compound & symmetry & case & method & M_tot(host cell + one He atom) − M_tot(host cell) [μ_B] \\
\hline
scandium tantalum carbide Sc6Ta2C7 & Fm-3m, no. 225 & interstitial He & DFT (r2SCAN) & -0.89 \\